Computed values

At the r2SCAN+rVV10 with HSE06 band edges level, cubic SrZrO3 (100) on cubic InP (100), lattice match 2 shows a valence band lineup (SrZrO3 measured from InP) of -1.48 eV and a conduction band lineup (SrZrO3 measured from InP) of 1.99 eV. At the r2SCAN+rVV10 with dielectric-dependent hybrid r2SCAN band edges level, I-42d AgInS2(110) on I-42d MgSiAs2(110) (remark: not checked against measurements) shows a valence band lineup (AgInS2 measured from MgSiAs2) of -0.58 eV and a conduction band lineup (AgInS2 measured from MgSiAs2) of -0.80 eV. At the r2SCAN+rVV10 with HSE06 band edges level, I4/mmm CaO2(001) on R-3m NiBr2(0001) shows a valence band lineup (CaO2 measured from NiBr2) of 0.80 eV and a conduction band lineup (CaO2 measured from NiBr2) of 2.63 eV. At the r2SCAN+rVV10 with HSE06 band edges level, wurtz-stannite Cu2ZnSiS4 (010) on rock-salt LiI (111) shows a valence band lineup (Cu2ZnSiS4 measured from LiI) of 0.213 eV and a conduction band lineup (Cu2ZnSiS4 measured from LiI) of -2.05 eV. According to r2SCAN+rVV10 with HSE06 band edges, F-43m ZnTe(100) on Pm-3m BaZrO3(100), fit 2 has a valence band lineup (ZnTe measured from BaZrO3) of 2.38 eV and a conduction band lineup (ZnTe measured from BaZrO3) of -0.263 eV. According to r2SCAN+rVV10 with HSE06 band edges, I41/amd TbVO4(100) on P63/mmc GaS(0001) (remark: 4f levels left out) has a valence band lineup (TbVO4 measured from GaS) of -2.37 eV and a conduction band lineup (TbVO4 measured from GaS) of -0.193 eV. At the r2SCAN+rVV10 with HSE06 band edges level, R-3m RbErO2(0001) on Fm-3m MgO(100) (remark: 4f levels left out) shows a valence band lineup (RbErO2 measured from MgO) of 3.86 eV and a conduction band lineup (RbErO2 measured from MgO) of 2.26 eV. According to r2SCAN+rVV10 with HSE06 band edges, rhombohedral LaAlO3 (10-14) on cubic GaP (110) has a valence band lineup (LaAlO3 measured from GaP) of -3.46 eV and a conduction band lineup (LaAlO3 measured from GaP) of -0.429 eV. According to r2SCAN+rVV10 with HSE06 band edges, cubic RuSi (100) on rhombohedral LiCoO2 (0001) has a valence band lineup (RuSi measured from LiCoO2) of 1.49 eV and a conduction band lineup (RuSi measured from LiCoO2) of -2.07 eV. At the r2SCAN+rVV10 with HSE06 band edges level, orthorhombic InGaN2 (010) [wurtzite (10-10)] on orthorhombic BiVO4 (010) shows a valence band lineup (InGaN2 measured from BiVO4) of 1.72 eV. According to r2SCAN+rVV10 with HSE06 band edges, cubic GaSb (110) on rock-salt KI (110) has a valence band lineup (GaSb measured from KI) of 2.32 eV and a conduction band lineup (GaSb measured from KI) of -1.78 eV. According to r2SCAN+rVV10 with HSE06 band edges, orthorhombic PbZrO3 (011) on tetragonal Bi2O2Te (112) has a valence band lineup (PbZrO3 measured from Bi2O2Te) of -1.82 eV and a conduction band lineup (PbZrO3 measured from Bi2O2Te) of 1.51 eV. At the r2SCAN+rVV10 with HSE06 band edges level, cubic SrN2O6 (111) on rhombohedral Sb2TeSe2 (0001) shows a valence band lineup (SrN2O6 measured from Sb2TeSe2) of -4.39 eV. According to r2SCAN+rVV10 with HSE06 band edges, hexagonal CuScO2 (11-22) on cubic Ge (110), lattice match 2 has a valence band lineup (CuScO2 measured from Ge) of -1.61 eV and a conduction band lineup (CuScO2 measured from Ge) of 1.37 eV. At the r2SCAN+rVV10 with HSE06 band edges level, chalcopyrite AgAlTe2 (110) on hexagonal Al5C3N (0001) shows a valence band lineup (AgAlTe2 measured from Al5C3N) of 0.69 eV and a conduction band lineup (AgAlTe2 measured from Al5C3N) of 0.35 eV. According to HSE, zinc-blende BeTe (110) on tetragonal AlInP2 (112) [zincblende (110)] (remark: not checked against measurements) has a valence band lineup (BeTe measured from AlInP2) of 0.47 eV and a conduction band lineup (BeTe measured from AlInP2) of 0.67 eV. At the r2SCAN+rVV10 with HSE06 band edges level, hexagonal BN (0001) on trigonal SnS2 (0001) shows a valence band lineup (BN measured from SnS2) of 0.83 eV and a conduction band lineup (BN measured from SnS2) of 4.06 eV. According to r2SCAN+rVV10 with HSE06 band edges, cubic GaP (110) on rhombohedral Y6WO12 (10-11), lattice match 2 has a valence band lineup (GaP measured from Y6WO12) of 2.62 eV and a conduction band lineup (GaP measured from Y6WO12) of 0.416 eV. At the r2SCAN+rVV10 with HSE06 band edges level, trigonal MgCl2 (0001) on orthorhombic PbBr2 (001) shows a valence band lineup (MgCl2 measured from PbBr2) of -2.01 eV and a conduction band lineup (MgCl2 measured from PbBr2) of 1.48 eV. According to r2SCAN+rVV10 with HSE06 band edges, I-42d SiO2(101) on P-31m CaSb2O6(11-20) has a valence band lineup (SiO2 measured from CaSb2O6) of -0.61 eV and a conduction band lineup (SiO2 measured from CaSb2O6) of 2.41 eV. At the r2SCAN+rVV10 with HSE06 band edges level, I-42d ZnSnAs2(100) on I-42d CdGeAs2(100), fit 3 (remark: not checked against measurements) shows a valence band lineup (ZnSnAs2 measured from CdGeAs2) of 0.02 eV and a conduction band lineup (ZnSnAs2 measured from CdGeAs2) of 0.21 eV. At the HSE level, F-43m GaSb(110) on I-42d CdSnAs2(110) (remark: not checked against measurements) shows a valence band lineup (GaSb measured from CdSnAs2) of 0.53 eV and a conduction band lineup (GaSb measured from CdSnAs2) of 0.99 eV. According to r2SCAN+rVV10 with HSE06 band edges, orthorhombic InS (100) on monoclinic In6S7 (101), lattice match 2 has a valence band lineup (InS measured from In6S7) of -1.63 eV and a conduction band lineup (InS measured from In6S7) of -0.449 eV. At the r2SCAN+rVV10 with HSE06 band edges level, P-31m BaSb2O6(10-12) on P63/mmc CuScO2(11-20) shows a valence band lineup (BaSb2O6 measured from CuScO2) of -3.09 eV and a conduction band lineup (BaSb2O6 measured from CuScO2) of -1.88 eV.